Computed values

| Compound | Space group | System | Method | Average volume per atom [Å^3/atom] |
|---|---|---|---|---|
| Mg4TiRh5 | P4/mmm | - | DFT-r2SCAN | 15 |
| Pd₂TeSe₂ | P2₁/m, no. 11 | - | DFT-r2SCAN | 23 |
| HfZrNiSi₂ | C2/m, no. 12 | - | DFT-r2SCAN | 16 |
| Mg4IrPtAl2 | P-6m2 | +1% biaxial strain in the (0001) plane | PET-OMAD-S (machine-learned potential) | 18 |